1. Y2ZnSi2 [No. 127]: r²SCAN imaginary part of the interband dielectric function at 3 eV 17, imaginary part of the interband dielectric function at 5 eV 8.6
2. BaRh4Bi12 [No. 204]: r²SCAN+rVV10 imaginary part of the interband dielectric function at 0.5 eV 36, imaginary part of the interband dielectric function at 0.75 eV 18, imaginary part of the interband dielectric function at 1 eV 37, imaginary part of the interband dielectric function at 1.25 eV 40, imaginary part of the interband dielectric function at 1.5 eV 41, imaginary part of the interband dielectric function at 2 eV 32
3. YMgRh4In2 [P4/mmm]: r²SCAN imaginary part of the interband dielectric function at 3 eV 12, imaginary part of the interband dielectric function at 5 eV 6.4
4. Cu2AuSnSe4 [No. 121]: r²SCAN imaginary part of the interband dielectric function at 0.5 eV 11, imaginary part of the interband dielectric function at 0.75 eV 15, imaginary part of the interband dielectric function at 1 eV 5.8, imaginary part of the interband dielectric function at 1.25 eV 4.7, imaginary part of the interband dielectric function at 1.5 eV 7.9, imaginary part of the interband dielectric function at 2 eV 4.7
5. HoOsB2 [No. 62]: r²SCAN imaginary part of the interband dielectric function at 3 eV 12, imaginary part of the interband dielectric function at 5 eV 9.9
6. Hf2Rh2Al [No. 71]: r²SCAN imaginary part of the interband dielectric function at 3 eV 15, imaginary part of the interband dielectric function at 5 eV 11
7. Zr4MoNi [No. 216]: r²SCAN imaginary part of the interband dielectric function at 3 eV 18, imaginary part of the interband dielectric function at 5 eV 11
8. Na2PdP [Cmcm]: r²SCAN imaginary part of the interband dielectric function at 3 eV 6.2, imaginary part of the interband dielectric function at 5 eV 6.2
9. Nd3B2N4 [No. 71]: r²SCAN imaginary part of the interband dielectric function at 3 eV 4.7, imaginary part of the interband dielectric function at 5 eV 5.4
10. Sr2Ir4GeSb3 [No. 115]: r²SCAN imaginary part of the interband dielectric function at 0.5 eV 47, imaginary part of the interband dielectric function at 0.75 eV 53, imaginary part of the interband dielectric function at 1 eV 36, imaginary part of the interband dielectric function at 1.25 eV 32, imaginary part of the interband dielectric function at 1.5 eV 19, imaginary part of the interband dielectric function at 2 eV 11
11. Fe4Co3 [No. 166]: r²SCAN imaginary part of the interband dielectric function at 0.5 eV 29, imaginary part of the interband dielectric function at 0.75 eV 29, imaginary part of the interband dielectric function at 1 eV 28, imaginary part of the interband dielectric function at 1.25 eV 25, imaginary part of the interband dielectric function at 1.5 eV 21, imaginary part of the interband dielectric function at 2 eV 18
12. ZrNb2Tc3 [No. 123]: r²SCAN imaginary part of the interband dielectric function at 3 eV 30, imaginary part of the interband dielectric function at 5 eV 18
13. BaYIn [No. 129]: r²SCAN imaginary part of the interband dielectric function at 0.5 eV 19, imaginary part of the interband dielectric function at 0.75 eV 19, imaginary part of the interband dielectric function at 1 eV 22, imaginary part of the interband dielectric function at 1.25 eV 18, imaginary part of the interband dielectric function at 1.5 eV 15, imaginary part of the interband dielectric function at 2 eV 16
14. Ni3Rh2 [No. 166]: r²SCAN imaginary part of the interband dielectric function at 3 eV 12, imaginary part of the interband dielectric function at 5 eV 4.9
15. LaPtSi2 [Cmcm]: r²SCAN imaginary part of the interband dielectric function at 3 eV 11, imaginary part of the interband dielectric function at 5 eV 8.0
16. Ti5PtSb3 [No. 193]: r²SCAN imaginary part of the interband dielectric function at 0.5 eV 59, imaginary part of the interband dielectric function at 0.75 eV 49, imaginary part of the interband dielectric function at 1 eV 41, imaginary part of the interband dielectric function at 1.25 eV 30, imaginary part of the interband dielectric function at 1.5 eV 31, imaginary part of the interband dielectric function at 2 eV 17